{"compound": "ZnCl2", "space_group": "P42/nmc", "method": "vdW-DF-cx", "cell volume [Å³]": 147.1, "number of atoms in the cell": 6}
{"compound": "Li3AlF6", "space_group": "C2/m", "method": "r2SCAN meta-GGA", "cell volume V (Z = 2) [Å³]": 190.0}
{"compound": "C1 K2 O7 P1 Sb1", "space_group": "P2_1/m, #11", "method": "r2SCAN meta-GGA", "unit-cell volume (Z = 2) [Å³]": 414.2}
{"compound": "SrGa2Br6", "space_group": "R3", "method": "r2SCAN+rVV10", "conventional cell volume (hexagonal axes) [Å³]": 904.2, "number of formula units Z": 3, "volume per atom [Å³]": 33.49}